When Cd5Mg3Te8 in Cm is calculated with GGA-PBE, the conventional cell volume is 1138 Å³ and the number of atoms in the cell is 32.

We ran r²SCAN on La5Ni2As in P21/c and found that its conventional cell volume (Z = 4) is 875.5 Å³.

We ran GGA-PBEsol on InAl4N5 in I-4 and found that its conventional cell volume is 226.3 Å³ and its number of formula units Z is 2.

We ran r2SCAN+U on FeB2O3F2 in C2 and found that its conventional cell volume (Z = 4) is 310.4 Å³ and its volume per atom is 9.700 Å³.

We ran HSE06+D3 on SnGeS2Se2 in Cm and found that its conventional cell volume is 279.3 Å³, its number of formula units Z is 2 and its volume per atom is 23.28 Å³.

When Ga2GeN in P63/mmc is calculated with BEEF-vdW, the conventional cell volume (Z = 2) is 120.0 Å³.

We ran SevenNet-l3i5 (machine-learned potential) on In2Ga2ZnCuO8 in Pm and found that its conventional cell volume (14 atoms) is 169.5 Å³.

We ran PET-OMat-S (machine-learned potential) on TaNb3As2Bi2 in Cm and found that its conventional cell volume is 329.2 Å³ and its number of formula units Z is 2.

We ran r2SCAN+rVV10 on Na2MoO3S in P21/m and found that its conventional cell volume (Z = 2) is 237.6 Å³.

We ran r2SCAN+rVV10 on PdGa2Se4 in Pnnm and found that its conventional cell volume (14 atoms) is 339.8 Å³.

We ran GAM on Ga4AlAs2Sb3 in Cm and found that its conventional cell volume (20 atoms) is 571.5 Å³.

We ran GGA-PBEsol on Co3Pt3Ni2 in Immm and found that its conventional cell volume is 197.5 Å³, its number of formula units Z is 2 and its volume per atom is 12.34 Å³.

When PdAuSn6 in R-3 is calculated with HISS, the conventional cell volume (hexagonal axes) is 586.3 Å³ and the number of atoms in the cell is 24.

We ran HSE on SbInF6 in R-3 (remark: doubtful: it relaxed to a cell whose proportions differ from the given one's by over 8%) and found that its conventional cell volume (hexagonal axes, Z = 3) is 460.2 Å³.

When Mg3NbN3F in Pm-3m is calculated with r²SCAN, the conventional cell volume is 81.68 Å³ and the number of atoms in the cell is 8.

We ran mBEEF on Ba2ZrPdO6 in Fm-3m and found that its conventional cell volume is 551.6 Å³ and its number of atoms in the cell is 40.